Simulation summary

At the r²SCAN level, the (110) surface of defect chalcopyrite ZnGa2Se4 (space group I-4) (ending in half a plane of GaSe2 over Se, from the bulk band edges) shows a surface electron affinity of 4.5 eV.
At the r²SCAN+U level, the NbVO₄ (001) surface (space group No. 12) (terminated by 2 O, with V beneath, from the bulk band edges) shows a surface electron affinity of 3.8 eV.
According to r²SCAN, the skutterudite Rh₂Ge₃Se₃ (11-20) surface (Se-terminated, with Ge beneath, from the bulk band edges) has a surface electron affinity of 4.1 eV.
At the r²SCAN+rVV10 level, the C₂₀H₁₂FeN₈Pd (001) surface (space group No. 2) (C₂N₂-terminated, with FePd beneath, from the bulk band edges) shows a surface electron affinity of 4.0 eV.
At the HSE06 level, the (10-11) surface of Ba3SrIrO6 (space group R-3c) (ending in half a plane of Ba over O, from the bulk band edges) (remark: The ionisation energy lies outside the usual range, so it may be wrong) shows a surface electron affinity of 2.8 eV.
According to HSEsol, the BaMnF₄ (010) surface (space group No. 36) (15.1 Å thick film) (remark: not the ground state) has a surface electron affinity of 1.5 eV.
At the r²SCAN+rVV10 level, the ordered Sb₂Se₂.₂₅S₀.₇₅ (001) surface (space group No. 2) (terminated by 2 Se, with 2 Sb and Se beneath, from the bulk band edges) shows a surface electron affinity of 4.2 eV.
According to PBEsol+D3, a two-dimensional crystal of ordered Sr₀.₅Ca₀.₅I₂ (space group No. 10) (2-layer slab) has a surface electron affinity of 2.9 eV.